crystal  symmetry  method  result
La-Zn-Ga compound LaZn₄Ga  Cmmm  r²SCAN  volume of the conventional unit cell 217.1 Å³; number of formula units Z 2
hafnium tungsten titanium oxide Hf₂WTiO₈  Immm  PBEsol  cell volume (24 atoms) 280.5 Å³; volume per atom 11.69 Å³
rubidium cobalt nickel fluoride RbCoNiF₆  Imma  PBE+U  unit-cell volume 548.6 Å³; number of formula units Z 4; volume per atom 15.24 Å³
Mo5C2  C2/c  r²SCAN  unit cell volume (28 atoms) 362.6 Å³
Ba2NiWO6  Fm-3m  AM05  conventional cell volume (40 atoms) 515.2 Å³
BaGeTeO6  P-6c2  r²SCAN  unit cell volume 263.9 Å³; number of formula units Z 2; volume per atom 14.66 Å³
h-HoMnO₃  -  AM05  unit cell volume 359.7 Å³; number of atoms in the cell 30; volume per atom 11.99 Å³
barium lead oxide Ba₂PbO₄  Pbam  r2SCAN-L  cell volume (14 atoms) 251.4 Å³
Li₂MnSbO₄  Pmn2₁  PBE+U  volume of the unit cell 207.2 Å³; number of formula units Z 2; volume per atom 12.95 Å³
C14 Laves phase TiCr₂  -  HSE06  unit cell volume (12 atoms) 155.7 Å³
tungsten zirconium tin sulfide WZr₂SnS₈  C2/m  PBEsol  unit cell volume (24 atoms) 537.0 Å³; volume per atom 22.37 Å³
CsSc(CO₃)₂  R3̄m  HSE06  cell volume V (hexagonal axes) 445.5 Å³; number of formula units Z 3; volume per atom 14.85 Å³
calcium aluminum nitride Ca₃AlN₃  Cmcm  r²SCAN  unit cell volume (28 atoms) 439.9 Å³; volume per atom 15.71 Å³
Sc4FeAl3  P4/mmm  PET-OMat-S (machine-learned potential)  unit cell volume (Z = 1) 146.9 Å³; volume per atom 18.36 Å³
scandium tin oxide Sc₂Sn₂O₇  P2₁/m  r2SCAN+rVV10  unit-cell volume (22 atoms) 293.5 Å³
Zn2Ga2Sn2BiSb5  C2  LDA  unit-cell volume (Z = 2) 716.4 Å³
thallium manganese selenide Tl₂Mn₃Se₄  Ibam  r²SCAN  volume of the unit cell 968.4 Å³; number of atoms in the cell 36
SnBi₂SeS₂  Immm  PBE  volume of the conventional unit cell (Z = 2) 317.5 Å³
aluminum titanium vanadium sulfide AlTi₂V₂S₈  Imm2  r²SCAN  cell volume V 488.3 Å³; number of atoms in the cell 26
HfHgGa2  C2/m  MACE-MPA-0 (machine-learned potential)  unit cell volume (Z = 2) 147.7 Å³
zinc silicide Zn₂Si  Fm3̄m  revTPSS  unit cell volume (12 atoms) 192.0 Å³
Sn₅GeSi₆C₄  Fmm2  PBEsol  volume of the conventional unit cell (64 atoms) 1181 Å³
potassium titanium oxide K₄TiO₄  P4̄2₁c  r²SCAN  cell volume V (Z = 2) 328.3 Å³; volume per atom 18.24 Å³
Si₈Ge₃C₃Sn₂  P3m1  PBE  volume of the unit cell (Z = 1) 301.5 Å³
NbMo₃C₂N₂  P3m1  MACE-MPA-0 (machine-learned potential)  volume of the conventional unit cell (Z = 1) 84.00 Å³
CaRhSiN  P4/nmm  PBEsol  unit cell volume 123.3 Å³; number of formula units Z 2
Na₄H₂O₂BrCl  Pm  PBEsol  unit cell volume (Z = 1) 158.0 Å³
SrIr2B2  I4/mmm  PBE  unit-cell volume (Z = 2) 165.0 Å³
MAX-phase Nb₂GeC  -  PBEsol  cell volume 112.5 Å³; number of atoms in the cell 8; volume per atom 14.06 Å³
V-Cr-Mo compound VCr₄Mo₂  R3̄m  SG4  volume of the unit cell (hexagonal axes) 266.1 Å³; number of atoms in the cell 21
InAl2NAs2  Cm  r²SCAN  unit cell volume 232.0 Å³; number of atoms in the cell 12; volume per atom 19.34 Å³
MgPSe₃  R3̄  HSE06+D3  volume of the unit cell (hexagonal axes) 725.9 Å³; number of formula units Z 6; volume per atom 24.20 Å³